We ran DFT-r2SCAN on TiTaFe4 in P-3m1 and found that its cell volume (Z = 2) is 160.8 Å³ and its volume per atom is 13.40 Å³.
When W5Mo7 in C2/m is calculated with DFT-r2SCAN, the unit cell volume (Z = 2) is 378.0 Å³.
We ran DFT-PBEsol on ScY in R-3m and found that its unit-cell volume (hexagonal axes) is 161.9 Å³ and its number of atoms in the cell is 6.
We ran LAK on Na₃Sn₂ClF₆ in R3̄c and found that its cell volume (hexagonal axes, 72 atoms) is 1219 Å³.
When CuSe in Pbca is calculated with r2SCAN+rVV10, the volume of the unit cell (16 atoms) is 283.4 Å³.
When Ga3BNAs3 in Amm2 is calculated with PET-MAD-S 1.6 (machine-learned potential), the cell volume V is 276.5 Å³, the number of atoms in the cell is 16 and the volume per atom is 17.28 Å³.
We ran DFT-r2SCAN on RhAl₂ in Fm3̄m and found that its unit cell volume (12 atoms) is 198.0 Å³.
We ran SCAN+rVV10 on TaMoSi₃C₅ in P3m1 and found that its unit cell volume is 114.9 Å³, its number of atoms in the cell is 10 and its volume per atom is 11.49 Å³.
When Tl3VO4 in Imm2 is calculated with DFT-r2SCAN, the volume of the conventional unit cell (16 atoms) is 314.7 Å³.
We ran vdW-DF-cx on indium(I) fluoride (InF) in P4/nmm and found that its conventional cell volume is 78.92 Å³, its number of atoms in the cell is 4 and its volume per atom is 19.73 Å³.
We ran r2SCAN0 on RbOs₂O₆ beta-pyrochlore and found that its unit cell volume (Z = 8) is 1017 Å³ and its volume per atom is 14.13 Å³.
When SnGe2Si5 in P3m1 is calculated with DFT-r2SCAN, the cell volume V is 178.6 Å³ and the number of formula units Z is 1.
When lutetium tritelluride (LuTe₃) in P2₁/m is calculated with r2SCAN+rVV10, the unit cell volume is 252.0 Å³ and the number of formula units Z is 2.
We ran SOGGA on TiHfGa6 in P4/mmm and found that its unit cell volume is 125.5 Å³ and its number of atoms in the cell is 8.
We ran r2SCAN+U on Mg₁₀Mn₂V₃O₁₅ in Cm and found that its unit cell volume is 581.4 Å³, its number of formula units Z is 2 and its volume per atom is 9.690 Å³.
When BaPtSeO₆ in P312 is calculated with MS1, the volume of the conventional unit cell is 132.0 Å³ and the number of formula units Z is 1.
When AgIr in P4/mmm is calculated with DFT-PBEsol, the conventional cell volume (Z = 1) is 30.63 Å³.
We ran PET-OMat-S (machine-learned potential) on MoWO₅ in I4mm and found that its unit cell volume is 261.5 Å³, its number of atoms in the cell is 14 and its volume per atom is 18.68 Å³.
We ran MACE-MPA-0 (machine-learned potential) on RuNi₄Al₅ in P4/mmm and found that its volume of the conventional unit cell (Z = 1) is 123.9 Å³.
When LaZr2Co9 in R-3m is calculated with DFT-r2SCAN, the cell volume (hexagonal axes) is 510.8 Å³, the number of atoms in the cell is 36 and the volume per atom is 14.19 Å³.
We ran r2SCAN+rVV10 on YCBr in C2/m and found that its conventional cell volume (Z = 4) is 257.9 Å³.
We ran DFT-r2SCAN on BaSrTiS₄ in I4mm and found that its cell volume is 345.3 Å³, its number of atoms in the cell is 14 and its volume per atom is 24.66 Å³.
We ran DFT-r2SCAN on TaCo5 in Cmmm and found that its unit cell volume (12 atoms) is 139.9 Å³.
When C₁₆H₃₀N₂O₄ in C2 is calculated with r2SCAN+rVV10, the unit cell volume (Z = 2) is 849.7 Å³.
We ran SevenNet-l3i5 (machine-learned potential) on PaAsTe in P4/nmm and found that its volume of the unit cell is 153.7 Å³ and its number of formula units Z is 2.
When GeSn₃O₈ in C2/m is calculated with DFT-PBEsol, the volume of the conventional unit cell is 275.4 Å³, the number of atoms in the cell is 24 and the volume per atom is 11.48 Å³.
When Rh₅Sn in C2/m is calculated with DFT-r2SCAN, the unit-cell volume is 176.5 Å³ and the number of formula units Z is 2.
We ran PET-OMAD-S (machine-learned potential) on BeHg₂Mg₂Te₅ in R3m and found that its conventional cell volume (hexagonal axes, Z = 3) is 947.5 Å³ and its volume per atom is 31.58 Å³.
When TaTiSi₄ in Amm2 is calculated with DFT-PBEsol, the volume of the conventional unit cell (Z = 2) is 170.9 Å³ and the volume per atom is 14.24 Å³.
When Ta3N5 in Cmcm is calculated with vdW-DF3-opt2, the volume of the conventional unit cell (32 atoms) is 410.6 Å³ and the volume per atom is 12.83 Å³.
We ran PET-OMat-S (machine-learned potential) on Ta₂PdNiSi₄ in Pm and found that its unit cell volume is 118.6 Å³ and its number of atoms in the cell is 8.
When Rh₄ZnB₃ in Pmmm is calculated with DFT-r2SCAN, the unit cell volume (16 atoms) is 177.9 Å³.